YNi5 (P6/mmm, hexagonal) by r2SCAN+rVV10 => conventional cell volume (6 atoms) 78.60 Å³
HfGe (F-43m, cubic) by PET-OMAD-S (machine-learned potential) => unit cell volume (8 atoms) 217.8 Å³, volume per atom 27.22 Å³
Sc5SbTe4 (Immm, orthorhombic) by r2SCAN => unit cell volume (20 atoms) 509.9 Å³
Ba4Sr2Mg2MnHfMo2O18 (Immm) by r2SCAN+U => volume of the unit cell 781.8 Å³, number of atoms in the cell 60, volume per atom 13.03 Å³
Cu2CdGeS2Te2 (Fmm2) by HISS => conventional cell volume 766.9 Å³, number of formula units Z 4
GeO2 (I-4m2) by HSE06 => unit cell volume (24 atoms) 422.6 Å³
Zr2N2O (I4/mmm, tetragonal) by MACE-MPA-0 (machine-learned potential) => conventional cell volume (Z = 2) 182.8 Å³, volume per atom 18.28 Å³
BePbHgSe3 (Cm, monoclinic) by r2SCAN => unit cell volume 325.3 Å³, number of formula units Z 2
Pd3Bi2Te2 (R-3m, rhombohedral) by SevenNet-l3i5 (machine-learned potential) => cell volume (hexagonal axes, 21 atoms) 481.5 Å³
Ca3In2O6 (I4/mmm, tetragonal) by HSE06 => cell volume V 318.6 Å³, number of formula units Z 2
NaInTe2 (P-3m1, trigonal) by PET-OMat-S (machine-learned potential) => unit cell volume (4 atoms) 124.8 Å³
TiGa (Pm-3m, cubic) by rev-vdW-DF2 => cell volume V 31.25 Å³, number of formula units Z 1, volume per atom 15.62 Å³
KY2BiAl2Ti2O12 (P1, triclinic) by MS2 => volume of the unit cell 219.4 Å³, number of atoms in the cell 20
CaSnSe2 (I41/amd, tetragonal) by r2SCAN+rVV10 => cell volume V 424.8 Å³, number of atoms in the cell 16
LiLuSeTe (P3m1, trigonal) by r2SCAN => unit-cell volume 109.2 Å³, number of atoms in the cell 4
Hf3Ni2Ga (P4/mmm, tetragonal) by r2SCAN => conventional cell volume (6 atoms) 99.36 Å³, volume per atom 16.56 Å³
Cd3ZnO4 (Cmmm) by r2SCAN => conventional cell volume 196.0 Å³, number of formula units Z 2, volume per atom 12.25 Å³
Ba3Ni2O5 (Cmmm, orthorhombic) by rigid-ion Morse (force field) (remark: doubtful: it relaxed to a cell whose proportions differ from the given one's by over 8%) => unit cell volume (20 atoms) 323.6 Å³
Hf26N35 (C2/m, monoclinic) by r2SCAN => cell volume 1606 Å³, number of atoms in the cell 122
Ca4CoNiO6 (C2/m) by rigid-ion Morse (force field) (remark: doubtful: it relaxed to a cell whose proportions differ from the given one's by over 8%) => unit-cell volume 306.0 Å³, number of formula units Z 2, volume per atom 12.75 Å³
CdIn2GeN4 (I-42m, tetragonal) by r2SCAN => unit cell volume (16 atoms) 229.0 Å³, volume per atom 14.31 Å³
La10Se19 (P42/n, tetragonal) by r2SCAN+rVV10 => unit cell volume (58 atoms) 1532 Å³, volume per atom 26.41 Å³
Ga4Al2N3AsP2 (R3, rhombohedral) by MACE-MPA-0 (machine-learned potential) => cell volume V (hexagonal axes, Z = 3) 568.1 Å³, volume per atom 15.78 Å³
Nb2Cu (P4/nmm, tetragonal) by HSE06 => unit-cell volume 96.40 Å³, number of atoms in the cell 6